First-principles data

* Al3As2N in Cmc21, #36: r2SCAN mean distance from As to its 4 nearest neighbours 2.448 Å